DFT results

formula  symmetry  theory  remark  result
V₆PtNi  #200  HSE06  -  volume of the unit cell (Z = 1) 103.4 Å³
GeBi₂SeTe₃  #160  rev-vdW-DF2  -  volume of the unit cell (hexagonal axes) 655.4 Å³; number of atoms in the cell 21
Ta2ZnAl  I4/mmm  PBEsol  -  volume of the unit cell (8 atoms) 127.9 Å³; volume per atom 15.98 Å³
Rb12Sc3In11O26  R3  r2SCAN  -  volume of the unit cell (hexagonal axes, Z = 3) 2418 Å³
layered LiCoO₂  #166  r2SCAN  -  volume of the unit cell (hexagonal axes, Z = 3) 95.30 Å³
CaAl2S4  Pnma  r2SCAN  -  volume of the unit cell (Z = 4) 603.7 Å³
MgYAu2  P63/mmc  PBEsol  -  volume of the unit cell (Z = 2) 164.7 Å³
CdSnSiO5  C2/c  HSE06  -  volume of the unit cell 394.9 Å³; number of formula units Z 4; volume per atom 12.34 Å³
MgCdZn₃S₅  #160  PBE+D4  -  volume of the unit cell (hexagonal axes) 634.2 Å³; number of formula units Z 3; volume per atom 21.14 Å³
Fe₃Co₃Ni₄  #99  MACE-MPA-0 (machine-learned potential)  -  volume of the unit cell 112.5 Å³; number of atoms in the cell 10; volume per atom 11.25 Å³
Zr₂AsSe  #160  r2SCAN  -  volume of the unit cell (hexagonal axes, Z = 3) 245.4 Å³; volume per atom 20.45 Å³
ScHfTe₃  #156  r2SCAN  -  volume of the unit cell (Z = 1) 151.6 Å³
CdZnSi₂P₄  #82  r²SCAN+rVV10  -  volume of the unit cell 318.4 Å³; number of atoms in the cell 16; volume per atom 19.90 Å³
ScNbO4  I41md  HSE06  -  volume of the unit cell (Z = 4) 283.2 Å³
KSbSe₂  #2  PBE+D3  -  volume of the unit cell 475.8 Å³; number of formula units Z 4
H₄POCl  #1  r²SCAN+D4  -  volume of the unit cell (Z = 1) 93.73 Å³; volume per atom 13.39 Å³
LiW₆CCl₁₈  #1  r²SCAN+U  -  volume of the unit cell 1286 Å³; number of atoms in the cell 52
MnGa₂S₂O₂  #5  r2SCAN  not the ground state  volume of the unit cell (Z = 2) 238.7 Å³; volume per atom 17.05 Å³
CaFeOS  #4  r2SCAN  -  volume of the unit cell 140.1 Å³; number of formula units Z 2
rhombohedral perovskite LaGaO₃  -  MACE-MPA-0 (machine-learned potential)  -  volume of the unit cell (hexagonal axes) 363.9 Å³; number of formula units Z 6
Nb3In  Pm-3n  SG4  -  volume of the unit cell 145.7 Å³; number of formula units Z 2
HfZrN2  P4/mmm  PBEsol  -  volume of the unit cell (12 atoms) 138.8 Å³
GaSb  #191  PBEsol  -  volume of the unit cell 47.04 Å³; number of atoms in the cell 2; volume per atom 23.52 Å³
TaSeS  #8  r2SCAN  -  volume of the unit cell (Z = 4) 264.5 Å³
RhCu₄Al₅  #123  PBEsol  -  volume of the unit cell 129.9 Å³; number of formula units Z 1
C₇H₅ONS  #4  r²SCAN+rVV10  -  volume of the unit cell 316.5 Å³; number of atoms in the cell 30
Mg3IrO5  Pmn21  r2SCAN  -  volume of the unit cell (Z = 4) 354.6 Å³; volume per atom 9.850 Å³
Ta4Ni2C  Fd-3m  r2SCAN  -  volume of the unit cell 1567 Å³; number of atoms in the cell 112
VMoH₄  #123  r2SCAN  -  volume of the unit cell 41.04 Å³; number of atoms in the cell 6
LiCa₃NbN₄  #88  r2SCAN  -  volume of the unit cell 2383 Å³; number of formula units Z 16
LaSmZr₂O₇  #74  r2SCAN  -  volume of the unit cell 615.6 Å³; number of atoms in the cell 44
Li₃AgCl₄  #160  r²SCAN50+SOC  -  volume of the unit cell (hexagonal axes) 520.7 Å³; number of atoms in the cell 24